Computed values

crystal & space group & functional & result \\
\hline
antifluorite magnesium plumbide & - & PBE+D3 & conventional cell volume (Z = 4) 314.8 Å³ \\
GeSi5 & P3m1 & PBEsol & volume of the conventional unit cell 122.7 Å³; number of atoms in the cell 6; volume per atom 20.45 Å³ \\
ZrTaCoSi$_2$ & #119 & r2SCAN & volume of the conventional unit cell (Z = 2) 158.7 Å³; volume per atom 15.87 Å³ \\
cubic strontium zirconate & #221 & optB88-vdW & unit-cell volume (5 atoms) 72.31 Å³ \\
La3NiN & Cmcm & r2SCAN & conventional cell volume 476.2 Å³; number of formula units Z 4 \\
TiTa$_2$C$_2$ & #15 & r2SCAN & unit cell volume (Z = 4) 253.4 Å³; volume per atom 12.67 Å³ \\
Nb3W2Mo & P2/m & PBEsol & volume of the conventional unit cell (6 atoms) 98.52 Å³; volume per atom 16.42 Å³ \\
La$_2$Pa$_2$O$_7$ & #227 & r2SCAN & volume of the unit cell 1374 Å³; number of formula units Z 8; volume per atom 15.61 Å³ \\
Mo$_3$Mn$_3$IrAu & #6 & PET-OMat-S (machine-learned potential) & conventional cell volume (Z = 1) 110.8 Å³ \\
Y6O8(O2) & C2/m & r2SCAN & cell volume V 860.8 Å³; number of atoms in the cell 64 \\
CoNi$_3$Cu & #160 & r2SCAN & cell volume V (hexagonal axes, Z = 3) 160.3 Å³ \\
YSc$_2$S$_4$ & #65 & r2SCAN & unit-cell volume (14 atoms) 293.4 Å³ \\
barium disilicide (BaSi$_2$) & #191 & r²SCAN+SOC & unit cell volume (3 atoms) 75.12 Å³; volume per atom 25.04 Å³ \\
LaCo$_2$Ga$_2$ & #139 & r2SCAN & unit cell volume (Z = 2) 178.0 Å³ \\
K$_2$CrNp$_2$S$_6$ & #12 & r²SCAN+rVV10 & unit cell volume 577.1 Å³; number of formula units Z 2 \\
antimony tetroxide (SbO$_2$) & #12 & r²SCAN+D3(BJ) & unit cell volume (24 atoms) 350.6 Å³; volume per atom 14.61 Å³ \\